DFT results

formula; symmetry; system; method; largest Cd–ligand distance in the first coordination shell [Å]; out-of-plane strain normal to (100) [%]
Cd2Hg4S3Se3; Cm; -1.6% biaxial strain in the (100) plane; r²SCAN; 2.647; 2.425